Cr2Rh5Ru5 [Pmma], 2/2 superlattice by SevenNet-0 (machine-learned potential) (remark: doubtful: it relaxed to a cell whose proportions differ from the given one's by over 8%) => G_Hill 44.57 GPa, E_Hill 122.3 GPa, isotropic Poisson ratio (VRH) 0.372, speed of sound (longitudinal, polycrystalline) 4.429 km/s, S-wave velocity of the polycrystalline material 1.999 km/s, θD from elastic constants 278.8 K
Mo5Nb2Ta [I4/mmm] by PET-OMat-S (machine-learned potential) => G_Hill 76.44 GPa, E_Hill 205.9 GPa, elastic constant C11 370.8 GPa, elastic constant C12 150.1 GPa, elastic constant C13 151.5 GPa, elastic constant C33 369.9 GPa
BaIn2P2 [R-3m] by PET-OMat-S (machine-learned potential) => G_Hill 30.12 GPa, E_Hill 74.06 GPa, elastic constant C11 87.66 GPa, elastic constant C12 18.33 GPa, elastic constant C13 27.23 GPa, elastic constant C33 90.68 GPa
In5As2Sb3 [R3m] by PET-OMAD-S (machine-learned potential) => G_Hill 21.06 GPa, E_Hill 54.80 GPa, elastic constant C11 77.62 GPa, elastic constant C12 30.58 GPa, elastic constant C13 28.65 GPa, elastic constant C33 82.01 GPa
SrPtPb6 [P4/mmm] by MACE-MPA-0 (machine-learned potential) => G_Hill 6.17 GPa, E_Hill 17.56 GPa, elastic constant C11 49.76 GPa, elastic constant C12 35.78 GPa, elastic constant C13 27.93 GPa, elastic constant C33 54.89 GPa